formula, space group, case, functional, remark, result
InLi2Pd, "F-43m, cubic", -, GGA-PBEsol, -, electron-phonon coupling parameter 0.372; average distance an electron travels between collisions at 300 K 11.46 nm
BaV2TeO8, P21/c, -, r²SCAN, -, elastic stiffness C44 16.4 GPa; elastic stiffness C55 20.1 GPa; elastic stiffness C66 33.5 GPa; elastic stiffness C15 1.7 GPa; elastic stiffness C25 6.6 GPa; elastic stiffness C35 10.0 GPa
Ag7Cu3(101) surface, "P4/mmm, tetragonal", t_film = 8.5 Å, PET-OMAD-S (machine-learned potential), -, surface formation energy 1.35 J/m²
CaSe3Sn, "R-3, rhombohedral", T = 600 K, r²SCAN+rVV10, -, 50% thermal conductivity accumulation frequency 36 1/cm; 90% thermal conductivity accumulation frequency 111 1/cm
KO2Sb, "C2/c, monoclinic", -, r²SCAN, -, bulk modulus K 31 GPa
Al3PtSc2, "P6_3/mmc, hexagonal", -, r²SCAN, -, magnitude of the Sc spin magnetic moment with spin-orbit coupling 0.31 Bohr magnetons; total spin mag. moment incl. SO coupling 1.02 μB per formula unit
Br8Cs3Li2Sc, "P-3m1, trigonal", -, r²SCAN+rVV10, -, Vzz at the Li nucleus -0.179 ×10²¹ V/m²; EFG asymmetry parameter η at the Li site 0.00; absolute value of eQV_zz/h at the lithium nucleus 0.173 MHz; maximum lithium nuclear quadrupole resonance (NQR) frequency 0.086 MHz; Vzz at the Sc nucleus -0.50 ×10²¹ V/m²; EFG asymmetry parameter η at the Sc site 0.00
amorphous Si20Se60Te20, -, -, HSE, a learned potential made the glass, calculated gap without tail states 2.20 eV